We ran r2SCAN on NaZnF4 (P21/c) and found that its mean Bader charge (Na) is 0.91 e, its mean Bader charge (Zn) is 1.75 e and its mean Bader charge (F) is -0.66 e.
We ran r²SCAN + spin-orbit coupling on free carriers (electrons) in Hg3Te2S (Cmc21) (remark: The undoped crystal's own electrons and holes change the coefficient by 10 μV/K or more up to 10¹⁸ per cm³ at 300 K, up to 10¹⁹ at 600 K and up to 10¹⁹ at 900 K, and the second set's often at heavier doping and lower temperature too. Those values hang on the gap, and on giving electrons and holes the same relaxation time. r2SCAN usually makes a gap too narrow) and found that its Seebeck coefficient at 600 K (doping 1e+18 per cm³) is -79 μV/K and its Seebeck coefficient at 600 K (doping 1e+19 per cm³) is -88 μV/K.
When CoGa2Br6Cl2 (C2/m) is calculated with r²SCAN+U+rVV10, the quadrupole coupling size (Ga) is 18.2 MHz, the highest NQR line (Ga) is 9.21 MHz, the field gradient Vzz (Cl) is 16.8 ×10²¹ V/m², the field gradient's asymmetry (Cl) is 0.36, the quadrupole coupling size (Cl) is 33.3 MHz and the highest NQR line (Cl) is 17.0 MHz.
When V4Pd3 (P6/mmm) is calculated with HSE06, the theoretical band gap is 0.0 eV.
When Ta3Ir4Zn (P4/mmm) is calculated with r2SCAN, the electrons per atom (filled shells, Ta 5d) is 3.9, the band centre from the Fermi level (filled shells, Ta 5d) is -3.09 eV, the electrons per atom (filled shells, Ir 5d) is 8.0, the band centre from the Fermi level (filled shells, Ir 5d) is -3.27 eV, the electrons per atom (filled shells, Zn 3d) is 10 and the band centre from the Fermi level (filled shells, Zn 3d) is -7.12 eV.
We ran r2SCAN on Cs2U3HfO12 (R-3m) and found that its mean Bader basin volume (Cs) is 41.0 Å³, its mean Bader basin volume (U) is 14.2 Å³, its mean Bader basin volume (Hf) is 10.0 Å³ and its mean Bader basin volume (O) is 16.7 Å³.
When Te5Se (P2/c) is calculated with HSE06, the theoretical band gap is 1.1 eV.
When Ag2FeSn3Se8 (R-3m) is calculated with HSE06, the theoretical band gap is 0.2 eV.
We ran LDA on CTe2 (Cmce) (at 3 GPa) and found that its density of states within about 0.2 eV of the Fermi level is 0.245 states/eV per atom.
When Li on Ca's site in CaAgP (P-62m) (in the growth that favours it most) is calculated with r²SCAN with HSE06 band edges, the formation energy with Fermi level in mid gap is 0.20 eV.
When RhIr (I41/amd) is calculated with r2SCAN, the interband ε2 (0.5 eV) is 225, the interband ε2 (0.75 eV) is 88, the interband ε2 (1 eV) is 56, the interband ε2 (1.25 eV) is 48, the interband ε2 (1.5 eV) is 46 and the interband ε2 (2 eV) is 37.
We ran r²SCAN+rVV10 on amorphous 94.2SiO2·5.8La2O3 (remark: a learned potential made the glass) and found that its harmonic heat capacity (500 K) is 0.820 J/(g K) and its harmonic heat capacity (600 K) is 0.872 J/(g K).
When LaZnAl2 (Pnma) is calculated with r2SCAN, the quadrupole coupling size (Zn) is 6.43 MHz and the highest NQR line (Zn) is 1.74 MHz.
We ran r2SCAN on Ta4V2Si3C3 (C2/c) and found that its magnetic moment is 0.0 μB/atom.
When LaCeMo2O8 (I-4) is calculated with r²SCAN+U, the effective density of valence states at 300 K is 1e+21 per cm³, the distance to the next valence band of its spin is 0.41 eV and the distance to the valence top of the other spin is 2.94 eV.
When Ba2AgInO4 (P4/mmm) is calculated with r2SCAN, the energy above hull is 14 meV/atom, the cohesive energy is 4.64 eV/atom and the density is 6.27 g/cm³.
When NiH2F6 (C2/c) is calculated with HSE06, the theoretical least direct gap is 5.03 eV.
When BaSrNbO4 (I4mm) is calculated with r2SCAN, the quadrupole coupling size (Sr) is 29.5 MHz, the highest NQR line (Sr) is 4.92 MHz, the field gradient Vzz (Nb) is 2.28 ×10²¹ V/m², the field gradient's asymmetry (Nb) is 0.00, the quadrupole coupling size (Nb) is 17.6 MHz and the highest NQR line (Nb) is 2.94 MHz.
When holes in Zr3Pd4As4 (Pm) is calculated with r²SCAN + spin-orbit coupling (remark: The undoped crystal's own electrons and holes change the coefficient by 10 μV/K or more up to 10²⁰ per cm³ at 300 K, up to 10²¹ at 600 K and up to 10²¹ at 900 K, and the second set's often at heavier doping and lower temperature too. Those values, of which some even have their sign reversed, hang on the overlap, and on giving electrons and holes the same relaxation time. r2SCAN can close a real gap. HSE06 gives these bands no gap), the Seebeck coefficient at 900 K (doping 1e+18 per cm³) is 6 μV/K, the Seebeck coefficient at 900 K (doping 1e+19 per cm³) is 6 μV/K, the Seebeck coefficient at 900 K (doping 1e+20 per cm³) is 10 μV/K and the Seebeck coefficient at 900 K (doping 1e+21 per cm³) is 37 μV/K.
When GaBi3Se2Te4 (Imm2) is calculated with PET-MAD-S 1.6 (machine-learned potential), the formation energy is -0.1 eV/atom.
We ran r2SCAN on La2Co2Zn3 (C2/m) and found that its elastic constant (C11) is 89.1 GPa, its elastic constant (C12) is 32.8 GPa, its elastic constant (C13) is 59.1 GPa, its elastic constant (C22) is 122 GPa, its elastic constant (C23) is 42.6 GPa and its elastic constant (C33) is 126 GPa.
When La2RhSi3 (Fmmm) is calculated with r2SCAN, the plasma frequency is 1.84 eV, the rms Fermi velocity is 3.50 ×10⁵ m/s, the resistivity times mean free path is 53.9 ×10⁻¹⁶ Ω m², the lowest plasma frequency is 1.62 eV, the highest plasma frequency is 2.08 eV and the resistivity times mean free path along best axis is 43.5 ×10⁻¹⁶ Ω m².
We ran r²SCAN+rVV10 on CoTaSe4 (Pmn21) and found that its electrons per atom (filled shells, Co 3d) is 7.7, its band centre from the Fermi level (filled shells, Co 3d) is -2.10 eV, its electrons per atom (filled shells, Ta 5d) is 3.8, its electrons per atom (filled shells, Se 4p) is 4.3 and its band centre from the Fermi level (filled shells, Se 4p) is -3.48 eV.
When BeCd3Se2Te2 (Pmm2) is calculated with PET-MAD-S 1.6 (machine-learned potential) (remark: without LO-TO splitting), the highest zone-center phonon is 439 cm-1.